Simulation summary

| compound | symmetry | theory | remark | magnetic moment [μB per formula unit] |
|---|---|---|---|---|
| ZrTaSe4 | P2/m | r2SCAN+rVV10 | - | 0.00 |
| Mo2Se3S | P-6m2 | r2SCAN+rVV10 | - | 0.00 |
| BaSrZrNbO6 | F-43m | r2SCAN+rVV10 | - | 0.00 |
| PbSb2S4 | Pnma | r2SCAN | - | 0.00 |
| Ni2Co3Te3O16 | Cm | r2SCAN+U | - | 5.00 |
| C15 ScNi2 | - | revPBE+D3 | - | 0.00 |
| NaCaMgAlSi4O12 | C2 | r2SCAN | - | 0.00 |
| Co2SbO6 | P-31m | r2SCAN | - | 1.00 |
| CuV5O12 | C2 | r2SCAN+U | - | 2.00 |
| Ba2NiWO6 | Fm-3m | PBE | other calculations of this phase find no net moment | 2.0 |
| Na4MnO4 | P-1 | r2SCAN+U | the magnetic order is undecided | 3.00 |
| Mg2Al2S5 | P-3m1 | r2SCAN+rVV10 | - | 0.00 |
| MnMoO4 (manganese molybdate) | P2/c | PBE | not the ground state | 2.75 |
| AgFeI4 | I-42m | r2SCAN+rVV10 | - | 0.00 |
| WVSeTe3 | P3m1 | PBE | another spin order may be lower | 0.83 |
| NaGe2N3 | Cm | r2SCAN | - | 0.00 |